DFT results

With PBEsol, we obtain for rock-salt NaBr in Fm-3m a cell volume of 208.6 Å³ and a number of formula units Z of 4.
With PBEsol+U, we obtain for Hf2 N2 O1 in I4/mmm, #139 a cell volume of 170.1 Å³ and a number of atoms in the cell of 10.
With PBEsol, we obtain for the zirconium nickel germanide ZrNiGe in P4/nmm, #129 a cell volume (6 atoms) of 92.77 Å³.
With r2SCAN+U, we obtain for the lithium iron vanadium oxide LiFe₂VO₆ in R3, #146 a cell volume V (hexagonal axes, Z = 3) of 296.7 Å³.
Calculations on famatinite-type InGa₃P₄ with r²SCAN yield a unit cell volume of 344.2 Å³, a number of formula units Z of 2 and a volume per atom of 21.51 Å³.
Calculations on damiaoite (PtIn₂) with SCAN yield a unit-cell volume of 254.7 Å³ and a number of formula units Z of 4.
Calculations on Be3 Hg3 Se1 Te5 in P3m1, #156 with r²SCAN yield a volume of the conventional unit cell (Z = 1) of 333.8 Å³.
With PBEsol, we obtain for BaAg₂Al₂ intermetallic in I4/mmm, #139 a unit cell volume (Z = 2) of 231.0 Å³.
Calculations on Mg2V2IBr7 in Cm with HSE06+D3(BJ) (remark: not the ground state) yield a volume of the conventional unit cell (24 atoms) of 621.1 Å³.
With r²SCAN, we obtain for Pb₂ZnWO₆ (lead zinc tungstate) in R3, #146 a cell volume V (hexagonal axes) of 390.6 Å³, a number of atoms in the cell of 30 and a volume per atom of 13.02 Å³.
With r2SCAN+rVV10, we obtain for BiTaO4 in Pbcn a conventional cell volume of 337.7 Å³, a number of formula units Z of 4 and a volume per atom of 14.07 Å³.
Calculations on the zirconium platinum germanide ZrPt₂Ge₃ in I4/mmm, #139 with r²SCAN yield a unit cell volume (24 atoms) of 428.9 Å³ and a volume per atom of 17.87 Å³.